DFT results

- LiYS2 [#141]: DFT-r2SCAN unit cell volume (Z = 4) 329.8 Å³
- Y2Au2ZnHg2 [P-1]: PET-MAD-S 1.6 (machine-learned potential) volume of the unit cell 151.3 Å³, number of atoms in the cell 7